{"formula": "O3-CrLiO2", "xc": "harmonic phonons (r2SCAN+U, with PBEsol+U's Born charges)", "most imaginary phonon (negative, or 0 if there is none) by r2SCAN+U [cm⁻¹]": 0, "top of the phonon spectrum by r2SCAN+U [cm⁻¹]": 690, "mean phonon frequency by r2SCAN+U [cm⁻¹]": 401, "ratio of the lowest phonon gap's upper edge to its lower (1 if there is no gap) by r2SCAN+U": 1, "zero-point energy by r2SCAN+U [meV per atom]": 74.6, "vibrational entropy at 298 K by r2SCAN+U [J/(mol K)]": 56.4}
{"formula": "MoLi2O3", "sg": "C2/m, no. 12", "xc": "harmonic phonons (r2SCAN+U, with PBEsol+U's Born charges)", "most imaginary phonon (negative, or 0 if there is none) by r2SCAN+U [cm⁻¹]": 0, "top of the phonon spectrum by r2SCAN+U [cm⁻¹]": 723, "mean phonon frequency by r2SCAN+U [cm⁻¹]": 362, "ratio of the lowest phonon gap's upper edge to its lower (1 if there is no gap) by r2SCAN+U": 1, "zero-point energy by r2SCAN+U [meV per atom]": 67.4, "vibrational entropy at 298 K by r2SCAN+U [J/(mol K)]": 103.2}